Calculated properties

AlAgCu2 (space group P4mm) by optB86b-vdW → unit-cell volume 55.25 Å³, number of atoms in the cell 4
InGa3NAs3 (space group #8) by DFT-PBEsol → volume of the unit cell (16 atoms) 330.7 Å³
Sc4ZrAu5 (space group #12) by revTPSS → volume of the unit cell (Z = 2) 383.2 Å³
ScSbTe (space group #62) by PET-OMAD-S (machine-learned potential) → conventional cell volume 293.4 Å³, number of formula units Z 4, volume per atom 24.45 Å³
BaIn2PaCl8 (space group #47) by r2SCAN+rVV10 → unit cell volume 360.7 Å³, number of atoms in the cell 12, volume per atom 30.06 Å³
BaCa2Zn (space group #123) by r2SCAN+SOC → volume of the conventional unit cell 150.1 Å³, number of atoms in the cell 4, volume per atom 37.52 Å³
VMoN2 (space group P63/mmc) by PET-OMat-S (machine-learned potential) → volume of the unit cell (8 atoms) 74.60 Å³, volume per atom 9.326 Å³
Al3S2 (space group R32) by DFT-PBEsol → volume of the conventional unit cell (hexagonal axes, Z = 3) 360.5 Å³
LiYSiO4 (space group Cmcm) by DFT-r2SCAN → cell volume 329.6 Å³, number of formula units Z 4, volume per atom 11.77 Å³
SrPbHfGeO6 (space group #216) by DFT-r2SCAN → conventional cell volume (Z = 4) 497.2 Å³, volume per atom 12.43 Å³
Ir2RhCu21 (space group #10) by DFT-HSE06 → cell volume V (24 atoms) 294.3 Å³
Hf2PdCu (space group #123) by DFT-r2SCAN → cell volume V 69.51 Å³, number of formula units Z 1
Nb2CS MAX phase by DFT-r2SCAN → volume of the unit cell (Z = 2) 110.6 Å³
Zr4Cu3 (space group #139) by DFT-r2SCAN → unit cell volume 255.1 Å³, number of atoms in the cell 14
Ba3ZnAs2O (space group #123) by PET-MAD-S 1.6 (machine-learned potential) → volume of the unit cell 231.5 Å³, number of atoms in the cell 7
C12H11NO3S2 (space group #2) by r2SCAN+rVV10 → cell volume V (58 atoms) 563.2 Å³
CsNaLaRuO6 (space group #216) by DFT-r2SCAN → cell volume V (40 atoms) 624.4 Å³, volume per atom 15.61 Å³
Bi4PO4I (space group #12) by DFT-r2SCAN → cell volume (Z = 2) 402.3 Å³
Ca2Ag2Al (space group Immm) by DFT-PBEsol → conventional cell volume (10 atoms) 233.0 Å³, volume per atom 23.30 Å³
Sr6Sb2AsSe (space group #14) by r2SCAN+rVV10 → volume of the conventional unit cell (Z = 2) 734.6 Å³
NaGaGeSe4 (space group I-4) by r2SCAN+rVV10 → cell volume 379.4 Å³, number of formula units Z 2
La6AsP2Sb3 (space group #12) by rev-vdW-DF2 → unit cell volume (Z = 2) 754.7 Å³
V2Sn (space group I4/mmm) by r2SCAN+SOC → unit cell volume (6 atoms) 93.97 Å³
PbHgS2 (space group #160) by rev-vdW-DF2 → unit cell volume (hexagonal axes, 12 atoms) 367.2 Å³